Computed values

r2SCAN+U predicts that Rb2NpI2Cl4 in I4/mmm has a net magnetic moment of 0.00 μB per formula unit. DFT-r2SCAN gives CaRhGe in Pnma a total magnetic moment of 0.00 μB/formula unit.